compound & symmetry & theory & result \\
\hline
Sr3ZnN2O & P4/mmm & r²SCAN & unit-cell volume (Z = 1) 129.5 Å³; volume per atom 18.50 Å³ \\
CaNiPd₄Zn₄ & P4/m & r²SCAN & unit-cell volume (Z = 1) 147.6 Å³ \\
Hf₂Ta₂NbC₅ & R3̄m & GGA-PBEsol & unit-cell volume (hexagonal axes) 343.1 Å³; number of atoms in the cell 30 \\
SnGeSi & P3m1 & GGA-PBEsol & unit-cell volume (6 atoms) 152.8 Å³ \\
anti-CdI2-type Ta₂C & - & SG4 & unit-cell volume (3 atoms) 40.91 Å³ \\
PbB₂HfO₆ & R3̄ & LDA & unit-cell volume (hexagonal axes, 30 atoms) 351.7 Å³; volume per atom 11.72 Å³ \\
L10 IrMn & P4/mmm & mBEEF & unit-cell volume 26.14 Å³; number of atoms in the cell 2 \\
Sr₂Ag₂AsBi & P6̄m2 & GGA-PBEsol & unit-cell volume 159.4 Å³; number of atoms in the cell 6 \\